Simulation summary

Within r2SCAN meta-GGA, YSc2Ni4Ge4 (space group Immm, no. 71) is found to have an electric field gradient Vzz at Y of 1.48 ×10²¹ V/m², an EFG asymmetry (Y) of 0.34, an electric field gradient Vzz at Sc of -1.28 ×10²¹ V/m², an EFG asymmetry (Sc) of 0.59, an abs(CQ) for Sc of 6.79 MHz and a maximum scandium nuclear quadrupole resonance (NQR) frequency of 1.40 MHz.